First-principles data

Task: estimate the r2SCAN with spin–orbit coupling result for Ag2Br2CuI (Cmc21, #36).
Answer: depth of the split-off band below the valence-band maximum 0.17 eV, spin splitting ΔEVB 0.00 meV, CB spin splitting 0.00 meV and conduction-band spin-splitting coefficient α 0.09 eV Å

Q: What does r2SCAN with spin–orbit coupling give for GeMnRhTi (F-43m, #216)?
A: The depth of the split-off band below the valence-band maximum is 0.003 eV, the spin splitting ΔEVB is 0.00 meV, the CB spin splitting is 4 meV and the conduction-band spin-splitting coefficient α is 0.08 eV Å.

Task: estimate the r2SCAN with spin–orbit coupling result for FrLuSe2 (R-3m).
Answer: depth of the split-off band below the valence-band maximum 0.48 eV, spin splitting ΔEVB 0.00 meV, spin-splitting parameter α of the valence band 0.00 eV Å, CB spin splitting 0.00 meV and conduction-band spin-splitting coefficient α 0.00 eV Å

Task: estimate the r2SCAN with spin–orbit coupling result for Br6InLiRb2 (Fm-3m, #225).
Answer: depth of the split-off band below the valence-band maximum 0.30 eV, spin splitting ΔEVB 0.00 meV, spin-splitting parameter α of the valence band 0.00 eV Å, CB spin splitting 0.00 meV and conduction-band spin-splitting coefficient α 0.00 eV Å

Task: estimate the r2SCAN with spin–orbit coupling result for SrZn2As2 (P-3m1).
Answer: depth of the split-off band below the valence-band maximum 0.29 eV, spin splitting ΔEVB 0.00 meV, spin-splitting parameter α of the valence band 0.00 eV Å, CB spin splitting 0.00 meV and conduction-band spin-splitting coefficient α 0.00 eV Å

Q: What does r2SCAN with spin–orbit coupling give for BaO2Sr (P4/mmm, #123)?
A: The depth of the split-off band below the valence-band maximum is 0.31 eV, the spin splitting ΔEVB is 0.00 meV, the spin-splitting parameter α of the valence band is 0.00 eV Å, the CB spin splitting is 0.00 meV and the conduction-band spin-splitting coefficient α is 0.00 eV Å.

Task: estimate the r2SCAN with spin–orbit coupling result for PdRuSb2Zr2 (I-42d, #122).
Answer: depth of the split-off band below the valence-band maximum 0.15 eV, spin splitting ΔEVB 0.00 meV and CB spin splitting 0.00 meV